HSE gives tetragonal Ag2FeCuAs2O8 [P-4] (remark: doubtful: it relaxed to a cell whose proportions differ from the given one's by over 8%) a formation energy from the elements of -1.03 eV atom⁻¹.